zirconium aluminum germanide Zr2Al5Ge (space group Cmmm, No. 65)
functional: r²SCAN
average energy of a set of vacancies: 1.94 eV

Gd-Hg compound GdHg5 (space group Cmmm, No. 65)
functional: r²SCAN
average energy of a set of vacancies: 0.44 eV

Ti2CoSi2 (space group C2/m)
functional: r²SCAN
average energy of a set of vacancies: 2.02 eV

Y-Pt-Cu-Zn compound Y6PtCu23Zn6 (space group P3m1, No. 156)
functional: GGA-PBEsol
average energy of a set of vacancies: 1.18 eV

CaGaAlSi (space group P-3m1)
functional: r²SCAN
average energy of a set of vacancies: 1.93 eV

ordered Ta2.5Nb0.5C2 (space group C2/m, No. 12)
functional: r²SCAN
average energy of a set of vacancies: 2.50 eV

Pd2Ag5Au5 (space group C2/m)
functional: r²SCAN
average energy of a set of vacancies: 0.79 eV

ScAl2 (space group P6/mmm)
functional: r²SCAN
average energy of a set of vacancies: 1.56 eV